Calculated properties

Within r²SCAN, Ti3VCo4 (P4/mmm) is found to have a volume of the unit cell of 104.1 Å³ and a number of atoms in the cell of 8.